formula	symmetry	method	largest sphere-integrated spin magnetic moment [Bohr magnetons]	expt.
tetragonal GdCuOSe	P4/nmm, no. 129	r2SCAN meta-GGA	6.84	-
monoclinic Nb2VSe4	C2/m, no. 12	r2SCAN meta-GGA	2.12	-
orthorhombic RbSr2OsO5	Immm, no. 71	r2SCAN meta-GGA	1.22	-
monoclinic ZnV2O4	Cm, no. 8	r²SCAN+U	1.51	ZnV2O4 (Fd-3m): ordered moment = 0.8 μB (for V)
orthorhombic Ti3FeC	Cmcm, no. 63	r2SCAN meta-GGA	2.18	-
triclinic Yb2Pd(BO3)2	P-1, no. 2	r2SCAN meta-GGA	0.70	-
monoclinic Yb2Ti(BO3)2	C2/m, no. 12	r²SCAN+U	1.28	-
monoclinic Na3ZrV2S6	C2/m, no. 12	r2SCAN meta-GGA	2.01	-